Computed values

Crystal & Space group & Method & Result \\
\hline
LiPb$_2$S$_5$U & Cmc2$_1$, #36 & r2SCAN+rVV10 & magnetic moment 0.0 Bohr magnetons per atom \\
monoclinic C$_{4}$H$_{3}$O$_{2}$N$_{2}$I & P2$_{1}$ & r2SCAN+rVV10 & electron effective mass for density of states calculations 10 m_0; 300 K effective density of conduction-band states N$_{C}$ 8e+20 cm⁻³; spacing of the two lowest CBs 0.00 eV; effective mass (holes) 7.8 m_0; density of states effective mass of holes 11 m_0; N$_{V}$ (300 K) 9.6e+20 cm⁻³ \\